Calculated properties

Compound & Symmetry & Theory & Remark & Result \\
\hline
MgCl$_{2}$ (magnesium chloride) & Pnnm & DFT-LDA & - & unit cell volume (Z = 2) 121.7 Å³ \\
wurtzite boron nitride & - & DFT (PBE) & - & volume of the unit cell 23.87 Å³; number of atoms in the cell 4 \\
RbTaB$_{2}$O$_{6}$ & Pmn2$_{1}$ & r2SCAN meta-GGA & - & unit cell volume (Z = 2) 279.6 Å³ \\
SrBrI & P4/nmm & r2SCAN meta-GGA & - & cell volume (Z = 2) 210.9 Å³; volume per atom 35.15 Å³ \\
MgMnSSe & Pmm2 & PW91+U & not the ground state & unit cell volume 100.4 Å³; number of atoms in the cell 4 \\
LiLuNiGe & F$\bar{4}$3m & MACE-MPA-0 (machine-learned potential) & - & volume of the conventional unit cell 240.5 Å³; number of atoms in the cell 16; volume per atom 15.03 Å³ \\
TiMnAl & Imma & r2SCAN meta-GGA & - & volume of the unit cell (12 atoms) 184.3 Å³ \\
Cu2NiSn & Fm-3m & vdW-DF2 & - & unit-cell volume (16 atoms) 250.2 Å³; volume per atom 15.64 Å³ \\
NiBe7B2 & I4/mmm & r2SCAN meta-GGA & - & unit cell volume 161.6 Å³; number of formula units Z 2 \\
C$_{12}$H$_{10}$N$_{2}$Te$_{2}$ & P1 & rVV10 & - & conventional cell volume 302.7 Å³; number of atoms in the cell 26; volume per atom 11.64 Å³ \\
InBi$_{2}$AsTa$_{4}$O$_{16}$ & P1 & DFT (PBEsol) & - & unit-cell volume (24 atoms) 307.7 Å³ \\
Hg2Cd2S3Te & R3m & DFT (PBEsol) & - & volume of the conventional unit cell (hexagonal axes) 651.2 Å³; number of formula units Z 3 \\